tetragonal Cs3Eu2I2Br5 (I4/mmm, No. 139) / r2SCAN+rVV10 / Eu spin moment magnitude (with SOC): 6.85 μ_B / spin contribution to the total magnetic moment with SOC: 13.96 μB per formula unit
tetragonal Al2SbO6 (P42/mnm, No. 136) / r2SCAN / O spin moment magnitude (with SOC): 0.14 μ_B / spin contribution to the total magnetic moment with SOC: 0.89 μB per formula unit
monoclinic vanadium diantimonide (C2/m, No. 12) / r2SCAN / V spin moment magnitude (with SOC): 0.69 μ_B
Li2PuN2 (P-3m1) / r2SCAN / Pu spin moment magnitude (with SOC): 3.54 μ_B / spin contribution to the total magnetic moment with SOC: 3.85 μB per formula unit
rhombohedral lead vanadium chloride Pb2VCl6 (R-3, No. 148) / r2SCAN+U+rVV10 / V spin moment magnitude (with SOC): 2.44 μ_B
orthorhombic copper neptunium iridium oxide Cu2NpIrO8 (Cmmm, No. 65) / r2SCAN+U / Cu spin moment magnitude (with SOC): 0.68 μ_B / Np spin moment magnitude (with SOC): 0.93 μ_B / Ir spin moment magnitude (with SOC): 0.81 μ_B
Na6IrO6(O2) (P-1) / r2SCAN / Ir spin moment magnitude (with SOC): 0.71 μ_B / spin contribution to the total magnetic moment with SOC: 0.89 μB per formula unit
monoclinic strontium uranium neptunium oxide Sr2UNpO6 (P21/c, No. 14) / r2SCAN+U / U spin moment magnitude (with SOC): 1.57 μ_B / Np spin moment magnitude (with SOC): 2.49 μ_B / spin contribution to the total magnetic moment with SOC: 4.78 μB per formula unit
orthorhombic Eu2AlSbO7 (Imma, No. 74) / r2SCAN / Eu spin moment magnitude (with SOC): 5.92 μ_B / spin contribution to the total magnetic moment with SOC: 11.95 μB per formula unit
Fe2Pt9In (P4/mmm) / r2SCAN / Fe spin moment magnitude (with SOC): 3.60 μ_B
orthorhombic sodium lithium neptunium oxide NaLiNpO4 (Imma, No. 74) / r2SCAN / Np spin moment magnitude (with SOC): 0.84 μ_B
cubic WFe4Ru intermetallic (F-43m, No. 216) / r2SCAN / W spin moment magnitude (with SOC): 0.61 μ_B / Fe spin moment magnitude (with SOC): 2.55 μ_B / Ru spin moment magnitude (with SOC): 0.84 μ_B / spin contribution to the total magnetic moment with SOC: 9.91 μB per formula unit
tetragonal Y5Ir4Ag intermetallic (P4/mmm, No. 123) / r2SCAN / Ir spin moment magnitude (with SOC): 0.22 μ_B
monoclinic Ni2Te3O8 (C2/c, No. 15) / r2SCAN+U / Ni spin moment magnitude (with SOC): 1.69 μ_B
orthorhombic calcium cobalt tin oxide CaCoSnO4 (Imma, No. 74) / r2SCAN+U / Co spin moment magnitude (with SOC): 2.63 μ_B
triclinic Yb2Zn(SO4)2(TeO3)2 (P-1, No. 2) / r2SCAN / Yb spin moment magnitude (with SOC): 0.86 μ_B / spin contribution to the total magnetic moment with SOC: 1.83 μB per formula unit
orthorhombic MnPd4Au intermetallic (Cmmm, No. 65) / r2SCAN / Mn spin moment magnitude (with SOC): 4.24 μ_B
hexagonal EuI2F (P63/mmc, No. 194) / r2SCAN+rVV10 / Eu spin moment magnitude (with SOC): 6.27 μ_B / I spin moment magnitude (with SOC): 0.09 μ_B / spin contribution to the total magnetic moment with SOC: 6.27 μB per formula unit
rhombohedral lithium osmium oxide Li6OsO6 (R-3, No. 148) / r2SCAN / Os spin moment magnitude (with SOC): 0.84 μ_B
monoclinic La8CoRh2Pt intermetallic (P2/m, No. 10) / r2SCAN / Co spin moment magnitude (with SOC): 0.17 μ_B
monoclinic barium actinium plutonium oxide Ba2AcPuO6 (P21/c, No. 14) / r2SCAN+U / Pu spin moment magnitude (with SOC): 2.62 μ_B
trigonal cesium sodium plutonium chloride Cs3Na2PuCl9 (P-3m1, No. 164) / r2SCAN+rVV10 / Pu spin moment magnitude (with SOC): 3.66 μ_B / spin contribution to the total magnetic moment with SOC: 3.84 μB per formula unit
trigonal strontium ruthenium osmium oxide SrRuOsO6 (P312, No. 149) / r2SCAN / Ru spin moment magnitude (with SOC): 1.29 μ_B / Os spin moment magnitude (with SOC): 1.06 μ_B / spin contribution to the total magnetic moment with SOC: 0.08 μB per formula unit
Ba6RhSb2 (P-62m) / r2SCAN+rVV10 / Rh spin moment magnitude (with SOC): 0.15 μ_B
Ra2MgReO6 (Fm-3m) / r2SCAN / Re spin moment magnitude (with SOC): 0.46 μ_B / spin contribution to the total magnetic moment with SOC: 0.97 μB per formula unit
hexagonal Ti6CrBi2 intermetallic (P-62m, No. 189) / r2SCAN / Cr spin moment magnitude (with SOC): 1.83 μ_B
tetragonal sodium rhenium fluoride Na3ReF8 (I4/mmm, No. 139) / r2SCAN / Re spin moment magnitude (with SOC): 1.07 μ_B
tetragonal Ra2Mn2OSe2F2 (I4/mmm, No. 139) / r2SCAN / Mn spin moment magnitude (with SOC): 4.06 μ_B
NpAl4 (Imma) / r2SCAN / Np spin moment magnitude (with SOC): 3.44 μ_B
monoclinic radium niobium fluoride RaNbF6 (C2/m, No. 12) / r2SCAN / Nb spin moment magnitude (with SOC): 0.48 μ_B / spin contribution to the total magnetic moment with SOC: 1.00 μB per formula unit
V2Ru5Ir (Amm2) / r2SCAN / V spin moment magnitude (with SOC): 0.57 μ_B / Ru spin moment magnitude (with SOC): 0.13 μ_B / spin contribution to the total magnetic moment with SOC: 0.60 μB per formula unit
cubic NbFeRuSn intermetallic (F-43m, No. 216) / r2SCAN / Fe spin moment magnitude (with SOC): 2.37 μ_B / Ru spin moment magnitude (with SOC): 0.21 μ_B